* AuMn (Pm-3m): GGA-PBEsol (remark: not the ground state) total spin moment 4.05 μB per formula unit
* IrRuMoO6 (P3m1): GGA-PBEsol (remark: another spin order may be lower) total spin moment 1.85 μB per formula unit
* Bi2MnEr6 (P-62m): r2SCAN+rVV10 (remark: 4f moments left out) total spin moment 0.97 μB per formula unit
* CrTl3Na3O8 (R-3m): r²SCAN total spin moment 0.00 μB per formula unit
* Ca2OsAl3 (P63/mmc): r²SCAN total spin moment 0.00 μB per formula unit
* AlCo2Ge (Fm-3m): rSCAN total spin moment 1.31 μB per formula unit
* C12H4CoS12 (P-1): r2SCAN+rVV10 total spin moment 0.00 μB per formula unit
* Al2BaSi2 (I4/mmm): GGA-PBEsol total spin moment 0.00 μB per formula unit
* L21 InMnNi2: PW91 total spin moment 4.12 μB per formula unit
* Ga2BaSe4 (Cccm): r2SCAN+rVV10 total spin moment 0.00 μB per formula unit
* Mg2Ge2Te3 (R-3m): optB86b-vdW total spin moment 0.00 μB per formula unit
* Al2NiCo (R3m): GGA-PBEsol (remark: doubtful; another spin order may be lower) total spin moment 1.15 μB per formula unit
* V2RaN4 (I4/mmm): r²SCAN total spin moment 0.00 μB per formula unit
* Ti6GaC4 (Pmmn): r²SCAN total spin moment 0.00 μB per formula unit
* CrW3N6 (C2/m): r²SCAN total spin moment 0.00 μB per formula unit
* Li2HgSnSe4 (I-42m): r2SCAN+rVV10 total spin moment 0.00 μB per formula unit
* C14H10Br4FeS9 (P-1): rVV10 (remark: another spin order may be lower) total spin moment 5.00 μB per formula unit
* MnLi3F7 (R3m): r²SCAN (remark: other calculations of this phase find no net moment) total spin moment 3.00 μB per formula unit
* LaFe2Ge (P63/mmc): HSE06 (remark: doubtful: the cell isn't fully relaxed; another spin order may be lower) total spin moment 5.15 μB per formula unit
* Co3Fe3B4O12 (R3): PBE+U (remark: another spin order may be lower) total spin moment 2.99 μB per formula unit
* V4SiO6 (Pnma): r2SCAN+U total spin moment 0.00 μB per formula unit
* Cr2FeCuO7 (P1): r2SCAN+U total spin moment 3.00 μB per formula unit
* Co3Ni5 (P4/mmm): GGA-PBEsol (remark: another spin order may be lower) total spin moment 8.16 μB per formula unit
* Os4Cr (P63/mmc): r²SCAN total spin moment 0.00 μB per formula unit
* Be2GeO4 (I-42d): r²SCAN total spin moment 0.00 μB per formula unit
* RuCa2H4 (P42/mnm): r2SCANh total spin moment 0.00 μB per formula unit
* post-aragonite SrCO3 (Pmmn): r²SCAN total spin moment 0.00 μB per formula unit
* aluminium monoselenide (P63/mmc): r²SCAN total spin moment 0.00 μB per formula unit
* Ru2Sr6LiO12 (C2/m): r²SCAN total spin moment 0.00 μB per formula unit
* RuCo3GeSi3 (R3): r²SCAN (remark: another spin order may be lower) total spin moment 1.64 μB per formula unit
* PdCrOSe (Pm): WC total spin moment 0.00 μB per formula unit
* Ni3S4 (Fd-3m): vdW-DF2 total spin moment 0.00 μB per formula unit